Simulation summary

r2SCAN run on GdFeO3-type bismuth manganite, (100) facet finished: meta-GGA (r2SCAN) adsorption energy for *H = -1.08 eV
r2SCAN+rVV10 run on HgSnS [Cmme] finished: second-highest principal plasma energy divided by the highest = 0.75, α_sol (flat surface) = 52 %, luminous transmittance in daylight (10 nm film) = 21 %, plasmonic quality factor −ε1/ε2 at 633 nm = 0.00, reflectance R at λ = 633 nm = 46 %, absolute reflectance anisotropy between polarizations at 633 nm = 16 points
r2SCAN+rVV10 run on TlBaAsS4 [P21/m], at 300 K finished: lattice thermal conductivity along the a axis = 0.41 W/(m·K), κL,b = 0.60 W/(m·K), lattice thermal conductivity along the c axis = 0.44 W/(m·K)
PBEsol run on Ag1 In1 Se3 Zn1 [Cm, #8] finished: volume per atom = 25.6 Å³ per atom
LDA run on Ga1 O1 Sc2 Ti1 [P4/mmm, #123] finished: near-Fermi-level density of states (DOS, window half-width ≈ 0.2 eV) = 0.779 states/eV per atom, maximum local spin moment = 0.000 μB
r2SCAN run on Au1 Ba2 Sr2 [P4/mmm, #123] finished: elastic tensor component C11 = 27.9 GPa, elastic tensor component C12 = 13.9 GPa, elastic tensor component C13 = 9.9 GPa, elastic tensor component C33 = 31.9 GPa, elastic tensor component C44 = 8.8 GPa, elastic tensor component C66 = 8.8 GPa
HSE06 + SOC run on Ge/In0.0625Al0.9375As0.6875P0.3125 heterostructure, (110) orientation, at the in-plane lattice constant of GaAs finished: valence-band offset (Ge minus In0.0625Al0.9375As0.6875P0.3125) = 1.303 eV, calculated Eg(Ge) = 0.711 eV, calculated Eg(In0.0625Al0.9375As0.6875P0.3125) = 2.000 eV
r2SCAN run on Fe6 Pd1 [Pmmm, #47] finished: largest atom-resolved magnetic moment = 3.13 μB, magnetization = 2.31 T, absolute DOS spin polarization at EF = 42 %, magnetic energy difference ΔE = E_other − EFM (lowest-energy other order) = 37 meV per magnetic atom